First-principles data

Crystal & Space group & System & Method & Result \\
\hline
Cs2IrBr2F4 & I4/mmm & - & r2SCAN+rVV10 & E$_{form}$ -2.02 eV atom⁻¹ \\
VFeRu & P-3m1 & - & r²SCAN & magnetic moment 0.94 μ_B/atom \\
Au$_5$V & Cmmm & - & r²SCAN & ω$_p$ 2.35 eV; √⟨v_F²⟩ 3.15 ×10⁵ m/s; interconnect figure of merit ρλ 32.2 ×10⁻¹⁶ Ω m²; smallest principal plasma frequency 2.09 eV; maximum plasma energy ħω_p 2.66 eV; best-axis ρλ 27.2 ×10⁻¹⁶ Ω m² \\
Br$_8$GeSn$_3$ & R$\bar{3}$m & - & r2SCAN+rVV10 & electric field gradient V$_{zz}$ at Sn 2.29 ×10²¹ V/m²; Sn quadrupolar asymmetry parameter η$_Q$ 0.10; electric field gradient V$_{zz}$ at Ge 0.56 ×10²¹ V/m²; Ge quadrupolar asymmetry parameter η$_Q$ 0.00; Ge quadrupolar coupling magnitude 2.65 MHz; highest ν$_{NQR}$(Ge) 0.441 MHz \\
AsCuS$_2$ & Pna2$_1$ & - & r²SCAN & conduction-band effective mass along a 0.48 m_e; electron m* (∥ c) 0.82 m_e; electron effective mass m$_e$* along the b direction 1.2 m_e \\
CoS$_6$V$_2$ & C2/m & - & r2SCAN+rVV10 & energy of exfoliation 24.2 meV/Å^2; E$_{exf}$ 72 meV per atom; monolayer DOS at E$_F$ 0.13 per eV per atom; work function of the layer 6.00 eV; single-layer total magnetization 0.67 μB per formula unit \\
Ba$_2$O$_3$Zn & C2/c & mobile electrons & HSE06 + SOC & maximum power factor per unit relaxation time (PF/τ) at 900 K 24 ×10¹⁰ W/(m K² s) \\
GaGeMn & P4/nmm & +2.25% shear strain between [110] and [001] & PET-OMat-S (machine-learned potential) & frequency of the lowest Γ-point optical mode (negative values denote imaginary frequencies) 85.06 cm⁻¹ \\